DFT results

formula, symmetry, system, theory, remark, result
GaN, -, "Hf migration by the interstitial mechanism, wurtzite, charge +2", RPA+ on r2SCAN's orbitals, "In r2SCAN a form with the displaced host atom further from the guest, or the host further rearranged, lies up to 0.1 eV below the lowest compact form; this method missed its lab check", migration barrier (within the (0 0 1) plane) 1.68 eV
ZnO, -, "interstitial B diffusion, triply positive", HSE06, this method missed its lab check, migration barrier (within the (0 0 1) plane) 1.22 eV
HfO2, -, "Sn migration by the interstitial mechanism, polar orthorhombic, charge 0", RPA+ on r2SCAN's orbitals, this method missed its lab check, migration barrier (along [1 0 0]) 1.46 eV
La3YS4, C2/m, "S migration by the vacancy mechanism, path: the easiest", r2SCAN on a learned potential's paths, -, migration barrier 2.52 eV
zinc-blende BAs, -, "interstitial Ru diffusion, net charge 0, unpaired electrons: 2", HSE06, -, migration barrier (in all three dimensions) 2.14 eV
anti-ReO3 Cu₃N, -, "migration of the Cu vacancy, ion charge: 1, path: the easiest", r2SCAN on a learned potential's paths, -, migration barrier 0.58 eV
ordered ferroelectric Hf₀.₅Zr₀.₅O₂, -, "interstitial Mn diffusion, net charge 0, unpaired electrons: 1", HSE06, "If the spin changes on the way, to 3 unpaired electrons, the barrier in r2SCAN could be as low as 1.76 eV; If the spin changes on the way, to 3 unpaired electrons, the barrier in HSE06 could be as low as 1.50 eV", migration barrier (along [1 0 0]) 2.44 eV
Si, -, "diffusion of Si-site Ge via Si vacancies, net charge 0", HSE06, this method missed its lab check, migration barrier (in all three dimensions) 0.63 eV
AgVP₂Se₆, "P1, No. 1", "interstitial Ag diffusion, ion charge: 1, path: the easiest", HSE06 on a learned potential's paths, -, migration barrier 0.43 eV
GeO2, -, "In migration by the interstitial mechanism, α-quartz, charge +3", RPA+ on r2SCAN's orbitals, this method missed its lab check, migration barrier (along [0 0 1]) 0.43 eV
La₂Zr₂O₇, "Fd-3m, No. 227", "interstitial O diffusion, ion charge: -2, path: the easiest", r2SCAN on a learned potential's paths, -, migration barrier 2.66 eV
rhombohedral YOF, -, "interstitial B diffusion, triply positive", RPA+ on r2SCAN's orbitals, "In r2SCAN a form with the displaced host atom further from the guest, or the host further rearranged, lies up to 0.2 eV below the lowest compact form; In r2SCAN the search met a form with two or more host atoms on other elements' sites, 1.2 eV under the path's top; this method missed its lab check", migration barrier (within the (0 0 1) plane) 1.02 eV
bixbyite In₂O₃, -, "interstitial B diffusion, triply positive", RPA+ on HSE06's orbitals, this method missed its lab check, migration barrier (in all three dimensions) 1.88 eV
α-Fe2O3, R-3c, "Fe migration by the vacancy mechanism, charge: 3, path: the easiest", HSE06 on a learned potential's paths, -, migration barrier 1.41 eV
ScTi₂Ga₄, "I4/mmm, No. 139", "migration of the Ga vacancy, path: the easiest", r2SCAN on a learned potential's paths, -, migration barrier 0.81 eV